Computed values

compound	symmetry	case	theory	intragrain lattice thermal conductivity along a for a grain size of 100 nm [W/mK]	intragrain lattice thermal conductivity along b for a grain size of 100 nm [W/mK]	phonon thermal conductivity in the c direction inside one 100 nm grain [W/mK]
cobalt manganese titanium oxide (CoMn2TiO6)	R3	absolute temperature 300 K	r²SCAN+U	5.8	5.8	4.4
calcium bismuth oxide (Ca4Bi2O9)	P-3c1	absolute temperature 600 K	r2SCAN	2.4	2.4	1.9
calcium cobalt niobium oxide (Ca2CoNbO6)	P21/c	absolute temperature 300 K	r²SCAN+U	5.3	5.0	5.2
Ba3ZnSb2O9	P63/mmc	at 600 K	r2SCAN	1.2	1.2	1.2
titanium ruthenium arsenide (Ti2Ru3As2)	R3m	absolute temperature 600 K	r2SCAN	4.8	4.8	3.4
PbHfS3	Pnma	at 600 K	r²SCAN+rVV10	0.41	1.3	0.38
calcium tungsten oxide (Ca3WO6)	R-3	absolute temperature 300 K	r2SCAN	4.2	4.2	3.6
CuFeAsO6	C2/c	absolute temperature 300 K	r²SCAN+U	9.4	9.5	4.8
magnesium zirconium oxide (MgZr2O5)	Cmcm	absolute temperature 600 K	r2SCAN	3.8	2.9	3.0
cesium phosphide (CsP7)	Pbcm	absolute temperature 300 K	r²SCAN+rVV10	0.44	0.41	2.0
Cu2ZnSiTe2S2	Fmm2	absolute temperature 600 K	r2SCAN	1.6	1.5	1.1
Zn2SiS4	I-42m	absolute temperature 300 K	r2SCAN	4.4	4.4	6.4